DFT results

crystal; symmetry; method; result
ScZn2SbS6; R3, no. 146; r2SCAN+rVV10; "cell volume V (hexagonal axes) 594.4 Å³; number of atoms in the cell 30; volume per atom 19.81 Å³"
CaMg12V5O18; Cm, no. 8; r2SCAN+U; "cell volume V 702.7 Å³; number of formula units Z 2"
Li3Pd5; Cmmm, no. 65; r²SCAN; cell volume V (Z = 2) 223.8 Å³
TlCoTiS3; P2_1/m, no. 11; r²SCAN; "cell volume V (12 atoms) 248.8 Å³; volume per atom 20.73 Å³"
AlCr5S8; F-43m, no. 216; r²SCAN; "cell volume V 1017 Å³; number of formula units Z 4"
RbK4AuAs2; R-3m, no. 166; GGA-PBEsol; "cell volume V (hexagonal axes) 762.6 Å³; number of formula units Z 3"
VIr2; Pnma; r²SCAN; cell volume V (Z = 4) 165.1 Å³
LuPdP; Amm2, no. 38; GGA-PBEsol; "cell volume V 105.3 Å³; number of atoms in the cell 6"